| Compound | Symmetry | Method | Mass per unit volume [g/cc] | Mean NN distance [angstrom] | Cell length a [angstrom] | Length of lattice vector c [angstrom] | ⟨dNN⟩ (Re site, 6-fold coordination) [angstrom] |
|---|---|---|---|---|---|---|---|
| trigonal NbRe2S4Se2 | P3m1, no. 156 | r2SCAN+D3(BJ) | 6.932 | 2.454 | 3.330 | 18.75 | 2.397 |